DFT results

## rhombohedral Na3GaF6 [R-3]
r2SCAN meta-GGA results
cell volume per atom: 12.5 Å³ per atom

## monoclinic RbMnUTe3 [P21/m]
r2SCAN+rVV10 results
formation enthalpy: -1.03 eV atom⁻¹

## tetragonal BiOI [P4/nmm], free carriers (electrons)
HSE06 + spin-orbit coupling results
max. power factor/τ (T = 300 K): 6.0 ×10¹⁰ W/(m K² s)
max. power factor/τ (T = 600 K): 11 ×10¹⁰ W/(m K² s)
max. power factor/τ (T = 900 K): 19 ×10¹⁰ W/(m K² s)

## tetragonal MgNi2Ga2 [P4/mbm]
r2SCAN meta-GGA results
ε2^inter(0.5 eV): 27
ε2^inter(0.75 eV): 20
ε2^inter(1 eV): 31
ε2^inter(1.25 eV): 28
ε2^inter(1.5 eV): 25
ε2^inter(2 eV): 22

## MnV5(PO4)6 [P1]
r2SCAN+U results
E_above_hull: 65 meV/atom
density: 3.39 g/cc

## cubic In3SnO6 [Ia-3]
r2SCAN+rVV10 results
smallest principal value of ħω_p: 3.13 eV
second-highest principal plasma energy divided by the highest: 1
solar absorptivity of a planar surface: 57 %
visible light transmittance of a film 10 nm thick: 97 %
−ε′/ε″ (633 nm): 0.00
R(633 nm): 3 %

## NiGaO3, (001) film, about 9 Å thick ({0001} on the underlying hexagonal axes), with In for the outermost Ga
DFT (PBEsol) results
mean NN distance: 1.893 Å
vertical height h between the lowest and highest atoms: 7.201 Å
distance from a substituted site to the nearest host atom in the film: 2.010 Å

## rhombohedral Ta2CoAl3 [R-3m], Ti substituting for Ta (TiTa), 1/8 substitution
vdW-DF3-opt2 results
energy of substitution: -0.01 eV